DFT results

r2SCAN meta-GGA run on Hf2SnC MAX phase (P63/mmc) finished: mean atoms-in-molecules (AIM) charge on Hf = 1.64 e, mean atoms-in-molecules (AIM) charge on Sn = -0.99 e, mean atoms-in-molecules (AIM) charge on C = -2.28 e
DFT (PBEsol) run on AuInSn2 (#123) finished: C44 = 16.49 GPa, direction-averaged Drude plasma frequency = 7.720 eV, bare in-plane plasma frequency ωp,ab = 8.045 eV, intraband plasma energy for polarisation parallel to the c axis = 7.024 eV, ρ0λ averaged over transport directions = 9.705 10⁻¹⁶ Ω m², product of resistivity and electron mean free path in the ab plane = 9.267 10⁻¹⁶ Ω m²
r2SCAN meta-GGA run on Sr4CoN3 (Cmmm) finished: largest atom-resolved magnetic moment = 2.06 Bohr magnetons, μ0M = 0.00 T, energetic preference for ferromagnetism over the lowest-lying alternative ordering = -67 meV per magnetic atom
r2SCAN meta-GGA run on Fe4NiPt (Pmmm) finished: 3d-projected local density of states at the Fermi level per eV per iron atom = 0.52, 3d-projected local density of states at the Fermi level per eV per nickel atom = 0.42, 5d-projected local density of states at the Fermi level per eV per platinum atom = 0.26
r2SCAN meta-GGA run on GdCoH3 (#63) finished: energy above hull (E_hull) = 31 meV atom⁻¹, cohesive energy of the solid = 3.66 eV per atom, D_calc = 7.54 g/cm^3
r2SCAN meta-GGA run on Ra3HgNb2O9 (#164) finished: electron density-of-states effective mass = 1.9 mₑ, effective density of states in the conduction band at 300 K = 6.5e+19 cm⁻³, E_CB2 − E_CB1 = 0.19 eV, hole effective mass mh* = 0.86 mₑ, DOS effective mass m*_DOS (holes) = 5.3 mₑ, effective DOS Nv (T = 300 K) = 3e+20 cm⁻³
r2SCAN+rVV10 run on Cd0.875Mg0.125GeAs2 (I-42d), random alloy finished: alloy formation energy relative to the end members = -0.1 meV atom⁻¹, regular solution parameter Ω = -0.005 eV per shared site, D_calc = 5.41 g/cm^3, deviation from Vegard's law, (V − V_Vegard)/V_Vegard = 0.0 %
r2SCAN+rVV10 run on Ca(111)/Cu2CdSiSe4(010) finished: shortest interatomic distance across the interface = 2.76 Å, interface dipole (ID) = -1.35 eV
r2SCAN with HSE06 band edges run on CaTi2O5 (#55), Ca-site vacancy (V_Ca) (remark: further charges may be stable) finished: N_unpaired (q = +4) = 0.00, N_unpaired (q = +2) = 2, N_unpaired (q = -2) = 0.00
r2SCAN meta-GGA run on Y2NiRh4B4 (#69) finished: Vzz at the B nucleus = 0.71 ×10²¹ V/m², η of the EFG at B = 0.60, B quadrupolar coupling constant CQ (absolute value) = 0.695 MHz, highest ν_NQR(B) = 0.367 MHz
DFT (PBEsol) run on AgGaGeSe4 (#82), +1.2% uniaxial deformation along [100] (remark: without LO-TO splitting) finished: highest phonon wavenumber at q = 0 (without LO–TO splitting) = 272 cm⁻¹
r2SCAN+rVV10 run on t-ZrO2, nonmagnetic calculation finished: D_calc = 6.09 g/cm^3, cohesive energy of the solid = 7.67 eV per atom [experiment: ZrO2 (monoclinic, P21/c): cohesive energy 7.562 eV per atom (0 K); ZrO2 (tetragonal, P42/nmc): density 6.09 g/cm³ (ceramic, Y2O3-stabilised)]